| Crystal | Space group | System | Theory | Median lifetime of the phonons responsible for heat conduction [ps] |
|---|---|---|---|---|
| monoclinic CH₄LiN₃ | P2₁/c | at 300 K | r²SCAN+rVV10 | 4.9 |